Task: estimate the r2SCAN+U shifted to the HSE06 gap result for Ni3VSb2(PO4)6 in R3.
Answer: n_o(589 nm) 2.15 and refractive index along the c axis at 589 nm 2.40

Task: estimate the r2SCAN shifted to the HSE06 gap result for scheelite-type LuVO4.
Answer: n_o(589 nm) 2.34 and refractive index along the c axis at 589 nm 2.19

Q: What does r2SCAN+rVV10 shifted to the HSE06 gap give for KMg4Bi3 in P4/mmm?
A: The n_o(589 nm) is 4.12 and the refractive index along the c axis at 589 nm is 4.73.

Q: What does r2SCAN+rVV10 shifted to the HSE06 gap give for C6H4Cl2CuN2 in P2_1/c?
A: The principal refractive index at 589 nm (3° from a) is 1.66, the refractive index approximately perpendicular to (001) at a wavelength of 589 nm is 1.82 and the index of refraction for b-polarized light (589 nm) is 1.98.

Task: estimate the r2SCAN+U+rVV10 shifted to the HSE06 gap result for PbVBr4 in C2/m.
Answer: principal refractive index at 589 nm (23° from a) 2.10, index of refraction for b-polarized light (589 nm) 2.18 and n (λ = 589 nm, E at 11° to c) 2.27

Q: What does r2SCAN+U shifted to the HSE06 gap give for Co3Fe4(PO4)6 in P-1?
A: The principal refractive index at 589 nm (47° from a) is 1.89, the index of refraction at 589 nm along a principal axis tilted 15° from b is 1.93 and the n (λ = 589 nm, E at 22° to c) is 1.95.

Task: estimate the r2SCAN shifted to the HSE06 gap + SOC result for Cs2PoOF4 in Cmcm.
Answer: n_a(589 nm) 1.63, index of refraction for b-polarized light (589 nm) 1.66 and refractive index along the c axis at 589 nm 1.62

Q: What does r2SCAN shifted to the HSE06 gap give for Fr2LiMnH6 in P-3m1?
A: The n_o(589 nm) is 1.81 and the refractive index along the c axis at 589 nm is 1.80.

Task: estimate the r2SCAN shifted to the HSE06 gap result for Y2W2O9 in P-1.
Answer: principal refractive index at 589 nm (38° from a) 2.09, index of refraction at 589 nm along a principal axis tilted 37° from b 2.20 and n (λ = 589 nm, E at 36° to c) 2.29

Q: What does r2SCAN+rVV10 shifted to the HSE06 gap give for BiS2 in P2_1?
A: The index of refraction for b-polarized light (589 nm) is 3.99, the refractive index along c* at a wavelength of 589 nm is 4.19 and the n_a(589 nm) is 4.45.

Task: estimate the r2SCAN+U shifted to the HSE06 gap result for ZnV3(P2O7)2 in P21/c.
Answer: refractive index approximately perpendicular to (001) at a wavelength of 589 nm 1.78, principal refractive index at 589 nm (6° from a) 1.81 and index of refraction for b-polarized light (589 nm) 1.82

Task: estimate the r2SCAN+rVV10 shifted to the HSE06 gap result for Tl2ReI2Cl4 in C2/m.
Answer: n (λ = 589 nm, E at 20° to c) 2.39, index of refraction for b-polarized light (589 nm) 2.40 and principal refractive index at 589 nm (54° from a) 2.52

Task: estimate the r2SCAN+U shifted to the HSE06 gap result for Ag2NiF4 in Pbam.
Answer: n_a(589 nm) 1.77, index of refraction for b-polarized light (589 nm) 1.80 and refractive index along the c axis at 589 nm 1.80

Task: estimate the r2SCAN+rVV10 shifted to the HSE06 gap result for CsAg3Se2 in P-3m1.
Answer: n_o(589 nm) 2.50 and refractive index along the c axis at 589 nm 2.39

Task: estimate the r2SCAN+rVV10 shifted to the HSE06 gap result for K2AgCuCl4 in Imma.
Answer: n_a(589 nm) 1.71, index of refraction for b-polarized light (589 nm) 1.71 and refractive index along the c axis at 589 nm 1.79

Q: What does r2SCAN shifted to the HSE06 gap give for TiP2O7 in P2_1/c?
A: The principal refractive index at 589 nm (11° from a) is 1.77, the index of refraction for b-polarized light (589 nm) is 1.82 and the n (λ = 589 nm, E at 30° to c) is 1.84.

Q: What does r2SCAN shifted to the HSE06 gap give for KCuHfS3 in Cmcm?
A: The n_a(589 nm) is 2.84, the index of refraction for b-polarized light (589 nm) is 2.47 and the refractive index along the c axis at 589 nm is 2.98.

Task: estimate the r2SCAN+U+rVV10 shifted to the HSE06 gap result for Cr3SBr7 in P3m1.
Answer: n_o(589 nm) 2.51 and refractive index along the c axis at 589 nm 2.34

Task: estimate the r2SCAN shifted to the HSE06 gap result for Ca7RhN6 in Ibam.
Answer: n_a(589 nm) 2.13, index of refraction for b-polarized light (589 nm) 2.83 and refractive index along the c axis at 589 nm 2.78

Q: What does r2SCAN shifted to the HSE06 gap give for In2S3 in Fddd?
A: The n_a(589 nm) is 3.04, the index of refraction for b-polarized light (589 nm) is 2.92 and the refractive index along the c axis at 589 nm is 2.94.
As measured, In2S3 (γ, P-3m1) has a refractive index of 2.84 (300 K, Sb-doped) and a refractive index of 3.06 (300 K, As-doped).

Q: What does r2SCAN+U shifted to the HSE06 gap give for Mn2PaTaO8 in Imm2?
A: The n_a(589 nm) is 2.54, the index of refraction for b-polarized light (589 nm) is 2.85 and the refractive index along the c axis at 589 nm is 3.56.

Q: What does r2SCAN+rVV10 shifted to the HSE06 gap give for Fr2SnAt2Cl2 in I4/mmm?
A: The n_o(589 nm) is 2.62 and the refractive index along the c axis at 589 nm is 2.45.

Q: What does r2SCAN+rVV10 shifted to the HSE06 gap give for BaCdCl4 in P4/nbm?
A: The n_o(589 nm) is 1.77 and the refractive index along the c axis at 589 nm is 1.79.

Task: estimate the r2SCAN shifted to the HSE06 gap result for Ag2BeGeS4 in I-4.
Answer: n_o(589 nm) 2.66 and refractive index along the c axis at 589 nm 2.60

Task: estimate the r2SCAN+U shifted to the HSE06 gap result for tetragonal spinel FeCr2O4.
Answer: n_o(589 nm) 2.33 and refractive index along the c axis at 589 nm 2.21
Measurements on FeCr2O4 (chromite, Fd-3m) find a refractive index of 2.16 (at 589 nm, cubic). Measurements on FeCr2O4 (chromite, spinel, Fd-3m) find a refractive index of 2.08 (natural mineral).

Q: What does r2SCAN shifted to the HSE06 gap give for PbZrSiO5 in C2/c?
A: The principal refractive index at 589 nm (11° from a) is 2.02, the n (λ = 589 nm, E at 14° to c) is 2.06 and the index of refraction for b-polarized light (589 nm) is 2.08.

Task: estimate the r2SCAN+rVV10 shifted to the HSE06 gap result for KPbInCl6 in P-31c.
Answer: n_o(589 nm) 1.84 and refractive index along the c axis at 589 nm 1.79

Q: What does r2SCAN+rVV10 shifted to the HSE06 gap give for AgNpCl6 in C2/m?
A: The principal refractive index at 589 nm (33° from a) is 1.95, the n (λ = 589 nm, E at 53° to c) is 2.15 and the index of refraction for b-polarized light (589 nm) is 2.28.

Q: What does r2SCAN+rVV10 shifted to the HSE06 gap give for CH3I in Pnma?
A: The n_a(589 nm) is 1.81, the index of refraction for b-polarized light (589 nm) is 1.72 and the refractive index along the c axis at 589 nm is 2.03.

Q: What does r2SCAN shifted to the HSE06 gap give for AgV3O8 in C2/m?
A: The refractive index along the c axis at 589 nm is 1.54, the RI (589 nm, ⊥ bc plane) is 2.60 and the index of refraction for b-polarized light (589 nm) is 2.64.

Q: What does r2SCAN+rVV10 shifted to the HSE06 gap give for K2ThS3 in C2/m?
A: The refractive index along c* at a wavelength of 589 nm is 2.12, the index of refraction for b-polarized light (589 nm) is 2.21 and the n_a(589 nm) is 2.21.

Q: What does r2SCAN+U shifted to the HSE06 gap give for Ni2FeTi3(PO4)6 in R3?
A: The n_o(589 nm) is 1.92 and the refractive index along the c axis at 589 nm is 1.87.